We ran DFT (r2SCAN) on tetragonal Mn2TiAl in P4/mmm and found that its total spin moment is 0.00 μB/formula unit. When CoFe2O4 in Fd-3m is calculated with DFT-PBEsol (remark: doubtful), the total spin moment is 3.89 μB/formula unit. We ran DFT (LDA) on SrFe2PbO6 in P4/mmm (remark: another spin order may be lower) and found that its total spin moment is 6.47 μB/formula unit. When orthorhombic Hf3TlN in Cmcm is calculated with DFT (r2SCAN), the total spin moment is 0.00 μB/formula unit. We ran DFT (r2SCAN) on trigonal GdCu18In9Ga8O36 in P-3m1 (remark: the magnetic order is undecided) and found that its total spin moment is 7.00 μB/formula unit. We ran LDA (VWN) on cubic Fe3Si in Pm-3m and found that its total spin moment is 5.74 μB/formula unit. When Ca3Fe2Si3O12 in Ia-3d is calculated with AM05 (remark: in its own antiferromagnetic order), the total spin moment is 0.00 μB/formula unit. We ran r2SCAN+rVV10 on rhombohedral K4Y3MnS8 in R-3m and found that its total spin moment is 4.0 μB/formula unit. We ran r2SCAN+rVV10 on CsNi6Ir3In8Sb2 in R-3m and found that its total spin moment is 0.00 μB/formula unit. When orthorhombic Th3Cd2C in Pmmm is calculated with DFT (r2SCAN), the total spin moment is 0.00 μB/formula unit. When malayaite (CaSnSiO5) is calculated with r2SCANh, the total spin moment is 0.00 μB/formula unit. We ran DFT (r2SCAN) on CuNi4InSe8 in F-43m and found that its total spin moment is 4.00 μB/formula unit. We ran r2SCAN+U on Ca2NiAtO6 in P21/c and found that its total spin moment is 1.01 μB/formula unit. When orthorhombic Sn15SiO32 in Fmmm is calculated with B3LYP, the total spin moment is 0.00 μB/formula unit. When monoclinic BaLaPt4Ge4 in Pm is calculated with DFT (r2SCAN), the total spin moment is 0.00 μB/formula unit. We ran r2SCAN+rVV10 on orthorhombic KBa2Ag3Te6 in Immm and found that its total spin moment is 0.00 μB/formula unit. We ran DFT-PBEsol on monoclinic Nb2CrFeRu2 in C2/m (remark: another spin order may be lower) and found that its total spin moment is 1.02 μB/formula unit. When cubic HfMnNi2 in Fm-3m is calculated with DFT (r2SCAN), the total spin moment is 4.91 μB/formula unit. When spinel MgV2O4 is calculated with SCAN (remark: the magnetic order is undecided), the total spin moment is 2.00 μB/formula unit. We ran r2SCAN+rVV10 on trigonal RbLiCrO4 in P31c and found that its total spin moment is 0.00 μB/formula unit. We ran MGGAC on cubic Ti3InO in Pm-3m and found that its total spin moment is 3.04 μB/formula unit. When trigonal Gd2Pd6In in P-3m1 is calculated with r2SCAN+SOC (remark: another spin order may be lower), the total spin moment is 14.34 μB/formula unit. When beta′-As2Te3 in P2_1/m is calculated with r2SCAN+rVV10, the total spin moment is 0.00 μB/formula unit. We ran r2SCAN+rVV10 on CoRhO2(OH)2 in Pm and found that its total spin moment is 0.00 μB/formula unit.